Calculated properties

When orthorhombic CuYCaSe₂S (space group #63) is calculated with r²SCAN, the ΔH_f is -1.79 eV/atom. We ran a dielectric-dependent hybrid with spin–orbit coupling on the interface of Sr₀.₅Pb₀.₅Zr₀.₇₅Ti₀.₂₅O₃ with CaZr₀.₇₅Hf₀.₂₅O₃ grown on Sr₀.₅Pb₀.₅Zr₀.₇₅Ti₀.₂₅O₃(001) (remark: this method failed a lab check: barrier for electrons) and found that its barrier height for electrons going from the first layer to the second layer is 1.526 eV.